Task: estimate the r²SCAN+rVV10 result for triclinic C16H6F10N2 [P-1].
Answer: volume of the unit cell (Z = 1) 352.2 Å³

Task: estimate the rev-vdW-DF2 result for trigonal Hf25Te52 (hafnium telluride) [P-3].
Answer: volume of the conventional unit cell (77 atoms) 2314 Å³ and volume per atom 30.05 Å³